{"formula": "parkerite (Ni3Bi2S2)", "xc": "r²SCAN", "unit cell volume [Å³]": 515.2, "number of atoms in the cell": 28, "volume per atom [Å³]": 18.40}